Simulation summary

When Ca6Zn5Al (Cmmm) is calculated with DFT (r2SCAN), the energy width ΔE of the hyperbolic window is 0.00 eV and the ⟨ε_2^inter⟩ (800–2500 nm) is 18.
We ran AMSET (on r2SCAN's bands) on DySiO (R-3m) and found that its electron mobility in the photodiode is 43.2 cm²/(V s) and its photodiode hole mobility μ_h is 49.8 cm²/(V s).